Computed values

r2SCAN+rVV10 gives C8H8CdN4S2 (space group C2/c) a hole density of states mass of 4.3 m_e, an effective density of valence states at 300 K of 2.3e+20 per cm³ and a distance to the next valence band of 0.10 eV.
r2SCAN+rVV10 predicts that C2H7N4O5PZn (space group P21/c) has a hole density of states mass of 18 m_e, an effective density of valence states at 300 K of 1.8e+21 per cm³ and a distance to the next valence band of 0.00 eV.
r2SCAN+rVV10 predicts that FeTe (space group Cmme) has a hole density of states mass of 2.6 m_e, an effective density of valence states at 300 K of 1e+20 per cm³ and a distance to the next valence band of its spin of 0.86 eV.
r2SCAN+rVV10 gives EuSrBr₄ (space group P2/m) a hole density of states mass of 21 m_e, an effective density of valence states at 300 K of 2.5e+21 per cm³ and a distance to the next valence band of its spin of 0.00 eV.
r2SCAN+rVV10 gives GeSeS (space group Pmm2) a hole density of states mass of 2.4 m_e, an effective density of valence states at 300 K of 9.1e+19 per cm³ and a distance to the next valence band of 1.76 eV.
r2SCAN+rVV10 predicts that TaTe₂Cl₂ (space group C2/m) has a hole density of states mass of 3.1 m_e, an effective density of valence states at 300 K of 1.4e+20 per cm³ and a distance to the next valence band of 0.74 eV.
r2SCAN+U+rVV10 gives CrIn₂Cl₂F₂ (space group P1̄) a hole density of states mass of 18 m_e, an effective density of valence states at 300 K of 1.8e+21 per cm³ and a distance to the next valence band of its spin of 0.60 eV.
r2SCAN+rVV10 predicts that BaThBr6 (space group Pmma) has a hole density of states mass of 4.2 m_e, an effective density of valence states at 300 K of 2.2e+20 per cm³ and a distance to the next valence band of 0.00 eV.
r2SCAN+rVV10 predicts that Bi₂AgF₁₂ (space group P1̄) has a hole density of states mass of 11 m_e, an effective density of valence states at 300 K of 8.7e+20 per cm³ and a distance to the next valence band of its spin of 0.19 eV.
r2SCAN+rVV10 gives indium thioiodide (InSI) (space group P2₁/c) a hole density of states mass of 5.5 m_e, an effective density of valence states at 300 K of 3.2e+20 per cm³ and a distance to the next valence band of 0.00 eV.
r2SCAN+rVV10 predicts that cupric sulfate (CuSO₄) (space group Pban) has a hole density of states mass of 8.1 m_e, an effective density of valence states at 300 K of 5.8e+20 per cm³ and a distance to the next valence band of its spin of 0.00 eV.
r2SCAN+rVV10 predicts that SnH₂F₂ (space group P2₁) has a hole density of states mass of 2.5 m_e, an effective density of valence states at 300 K of 1e+20 per cm³ and a distance to the next valence band of 1.40 eV.